monoclinic HfIn$_2$Sc$_4$MgO$_{12}$ (#5) was studied in WC, where its conventional cell volume (Z = 2) equals 564.1 Å³.
Within rev-vdW-DF2, tetragonal Ta$_4$PI (#99) is found to have a conventional cell volume of 118.1 Å³ and a number of atoms in the cell of 6.